First-principles data

orthorhombic GaN3Sc2 (Cmcm), Cmcm ordering, 22% unlike pairs by optB88-vdW (remark: doubtful: it includes the strain energy of another functional's geometry) => energy relative to the Amm2 ordering -20.97 meV atom⁻¹